DFT results

DFT-HSE06 predicts that MnV2O5 (Cmcm) has a Λ_50 at room temperature (phonon BTE, HSE06) of 46.6 nm and a relative contribution of four-phonon processes to the scattering of heat-carrying modes at room temperature, from the Boltzmann transport equation with HSE06 of 6.1 %.